First-principles data

compound	space group	case	lab value	method	remark	result
Ag3Cl2F3	No. 8	-	-	r2SCAN	-	energy above the convex hull 39 meV atom⁻¹; cohesive energy per atom 2.71 eV per atom; N(EF) 0.40 per eV per atom; γ_bare 7.60 mJ/(mol K²); ρ 4.71 g/cm3
theta-Al2O3	C2/m	-	Al2O3 (corundum, R-3c): standard entropy = 12.17 cal/(mol K) (298 K); Al2O3 (phase not stated): linear thermal expansion coefficient = 8.5 10⁻⁶/K (fiber), heat capacity = 79 J/(mol K) (ceramic, 298 K, 99.9% pure); Al2O3 (α-Al2O3, R-3c): Grüneisen parameter = 1.264 (300 K)	r2SCAN	-	average linear thermal expansion coefficient at 300 K 4.048 10⁻⁶/K; Gruneisen gamma at 300 K 0.897; heat capacity Cp at 300 K 78.90 J/(mol K); 298.15 K entropy 56.00 J/(mol K)
CaYCu2Sn2	P-3m1	-	-	r2SCAN	-	energy above the convex hull 32 meV atom⁻¹; cohesive energy per atom 3.98 eV per atom; N(EF) 0.49 per eV per atom; γ_bare 6.90 mJ/(mol K²); ρ 6.07 g/cm3; DFT+SOC formation energy -0.560 eV per atom
AlGeTe	No. 166	-	-	r²SCAN+rVV10	-	phonon entropy at 50 K 15.6 J/(mol K); phonon entropy at 100 K 38.7 J/(mol K); phonon entropy at 200 K 75.9 J/(mol K); phonon entropy at 298 K 102.0 J/(mol K); phonon entropy at 600 K 151.8 J/(mol K); phonon entropy at 1000 K 189.6 J/(mol K)
CuTa2F12	No. 2	-	-	r²SCAN+rVV10	-	heat capacity Cv at 50 K 78 J/(mol K); heat capacity Cv at 100 K 166 J/(mol K); heat capacity Cv at 200 K 260 J/(mol K); heat capacity Cv at 298 K 304 J/(mol K); heat capacity Cv at 600 K 352 J/(mol K); heat capacity Cv at 1000 K 366 J/(mol K)
Ba5Pd6	Cmmm	-	-	r2SCAN	-	energy above the convex hull 38 meV atom⁻¹; cohesive energy per atom 3.73 eV per atom; N(EF) 0.17 per eV per atom; γ_bare 4.4 mJ/(mol K²); ρ 6.83 g/cm3
LaNi2Sb2	No. 139	-	-	PBEsol+DMFT	-	linear specific heat coefficient γ 4.985 mJ/(mol K²)
Fe2PtO6	No. 58	-	-	r²SCAN+U	-	energy above the convex hull 120 meV atom⁻¹; N(EF) 0.32 per eV per atom; γ_bare 6.93 mJ/(mol K²); ρ 6.89 g/cm3; DFT+SOC formation energy -1.082 eV per atom
CaZrTiIr2	I-4m2	-	-	r2SCAN	-	energy above the convex hull 44 meV atom⁻¹; cohesive energy per atom 6.10 eV per atom; N(EF) 0.76 per eV per atom; γ_bare 9.00 mJ/(mol K²); ρ 8.94 g/cm3; DFT+SOC formation energy -0.752 eV per atom
Ni2WCu	No. 123	-	-	PET-OMAD-S (machine-learned potential)	doubtful: differences from other cells or methods may come from unequal k-meshes, smearings or other settings	average linear thermal expansion coefficient at 300 K 13.43 10⁻⁶/K; Gruneisen gamma at 300 K 2.604; heat capacity Cp at 300 K 96.48 J/(mol K); 298.15 K entropy 125.04 J/(mol K)
Ca12Pd6Sn	No. 204	-	-	r2SCAN	-	energy above the convex hull 82 meV atom⁻¹; cohesive energy per atom 3.32 eV per atom; N(EF) 0.37 per eV per atom; γ_bare 16.7 mJ/(mol K²); ρ 3.83 g/cm3; DFT+SOC formation energy -0.534 eV per atom
Ti(N3)Cl3	No. 2	-	-	r²SCAN+rVV10	-	phonon entropy at 50 K 23.1 J/(mol K); phonon entropy at 100 K 64.4 J/(mol K); phonon entropy at 200 K 133.0 J/(mol K); phonon entropy at 298 K 184.1 J/(mol K); phonon entropy at 600 K 287.0 J/(mol K); phonon entropy at 1000 K 369.6 J/(mol K)
DyFe3B2	No. 191	+4.5% shear, axes [11-20] and [0001]	-	PBEsol+DMFT	-	linear specific heat coefficient γ 28.170 mJ/(mol K²)
Hf2NbAl	No. 63	-	-	r²SCAN, quasi-harmonic to first order, at constant pressure, with the electrons' part, if any	-	r2SCAN-calculated heat capacity Cp at 300 K 97.6 J/(mol K)
Mn2TaSi	No. 225	-	-	r2SCAN	-	energy above the convex hull 171 meV atom⁻¹; cohesive energy per atom 5.04 eV per atom; N(EF) 0.67 per eV per atom; γ_bare 6.28 mJ/(mol K²); ρ 10.69 g/cm3; DFT+SOC formation energy -0.268 eV per atom
AgCoTe2	No. 166	-	-	r²SCAN+rVV10	-	energy above the convex hull 134 meV atom⁻¹; cohesive energy per atom 3.30 eV per atom; N(EF) 0.38 per eV per atom; γ_bare 3.56 mJ/(mol K²); ρ 7.18 g/cm3; DFT+SOC formation energy -0.005 eV per atom
Mg3Al	No. 44	-	-	r2SCAN	-	energy above the convex hull 45 meV atom⁻¹; cohesive energy per atom 2.15 eV per atom; N(EF) 0.39 per eV per atom; γ_bare 3.64 mJ/(mol K²); ρ 2.01 g/cm3
La8Rh5Cu	No. 82	-	-	r²SCAN, harmonic, at constant volume	-	harmonic heat capacity CV at 298 K (r2SCAN) 344 J/(mol K)
NbCoNiZn	No. 216	-	-	r2SCAN	-	energy above the convex hull 5 meV atom⁻¹; cohesive energy per atom 4.54 eV per atom; N(EF) 0.18 per eV per atom; γ_bare 1.72 mJ/(mol K²); ρ 8.79 g/cm3
MnPaSi2O8	I-4m2	-	-	r²SCAN+U	-	energy above the convex hull 158 meV atom⁻¹; N(EF) 0.12 per eV per atom; γ_bare 3.4 mJ/(mol K²); ρ 5.71 g/cm3; DFT+SOC formation energy -2.989 eV per atom
Ta3V8Al	No. 156	-	-	r2SCAN	-	energy above the convex hull 111 meV atom⁻¹; cohesive energy per atom 5.47 eV per atom; N(EF) 1.07 per eV per atom; γ_bare 30.2 mJ/(mol K²); ρ 9.18 g/cm3; DFT+SOC formation energy -0.074 eV per atom
monoclinic K2TeBr6	P21/c	-	-	r²SCAN+rVV10	-	phonon entropy at 50 K 97.2 J/(mol K); phonon entropy at 100 K 209.7 J/(mol K); phonon entropy at 200 K 350.1 J/(mol K); phonon entropy at 298 K 437.4 J/(mol K); phonon entropy at 600 K 592.2 J/(mol K); phonon entropy at 1000 K 706.5 J/(mol K)
KNO3 phase IV	Pnma	-	standard entropy = 133 J/(mol K) (orthorhombic)	r2SCAN	-	phonon entropy at 50 K 20.0 J/(mol K); phonon entropy at 100 K 53.5 J/(mol K); phonon entropy at 200 K 100.5 J/(mol K); phonon entropy at 298 K 131.5 J/(mol K); phonon entropy at 600 K 198.0 J/(mol K); phonon entropy at 1000 K 254.5 J/(mol K)
AsTe	Fm-3m	-	-	r²SCAN+rVV10, harmonic, at constant volume	-	harmonic heat capacity CV at 298 K (r2SCAN) 49.0 J/(mol K)
AlB2-type NbB2	No. 191	-	Sommerfeld coefficient = 2.331 mJ/(mol K²)	PBEsol+DMFT	-	linear specific heat coefficient γ 2.616 mJ/(mol K²)
Sc6SbAs3S2	C2/m	-	-	r2SCAN	-	energy above the convex hull 38 meV atom⁻¹; cohesive energy per atom 5.11 eV per atom; N(EF) 0.31 per eV per atom; γ_bare 8.9 mJ/(mol K²); ρ 4.61 g/cm3; DFT+SOC formation energy -1.675 eV per atom
Fe2C	P-31m	-	Fe2C (phase not stated): density = 7.185 g/cm³ (X-ray)	r2SCAN	-	energy above the convex hull 199 meV atom⁻¹; cohesive energy per atom 5.45 eV per atom; N(EF) 0.57 per eV per atom; γ_bare 4.02 mJ/(mol K²); ρ 7.20 g/cm3
TaC	No. 194	-	TaC (cubic, Fm-3m): heat capacity = 36.6 J/(mol K)	r²SCAN, harmonic, at constant volume	-	harmonic heat capacity CV at 298 K (r2SCAN) 36.4 J/(mol K)
Sc2Zr	No. 12	-	-	r2SCAN	-	energy above the convex hull 5 meV atom⁻¹; cohesive energy per atom 4.58 eV per atom; N(EF) 0.81 per eV per atom; γ_bare 5.73 mJ/(mol K²); ρ 4.13 g/cm3
Sr5Si2N6	No. 15	-	-	r2SCAN	-	phonon entropy at 50 K 29 J/(mol K); phonon entropy at 100 K 91 J/(mol K); phonon entropy at 200 K 204 J/(mol K); phonon entropy at 298 K 295 J/(mol K); phonon entropy at 600 K 490 J/(mol K); phonon entropy at 1000 K 647 J/(mol K)
Li3VO4	Pnma	-	-	r2SCAN	-	heat capacity Cv at 50 K 12.0 J/(mol K); heat capacity Cv at 100 K 44.0 J/(mol K); heat capacity Cv at 200 K 105.6 J/(mol K); heat capacity Cv at 298 K 140.8 J/(mol K); heat capacity Cv at 600 K 180.0 J/(mol K); heat capacity Cv at 1000 K 192.0 J/(mol K)
La8Ru2Rh3	C2/m	-	-	r2SCAN	-	energy above the convex hull 52 meV atom⁻¹; cohesive energy per atom 5.13 eV per atom; N(EF) 0.59 per eV per atom; γ_bare 17.9 mJ/(mol K²); ρ 6.89 g/cm3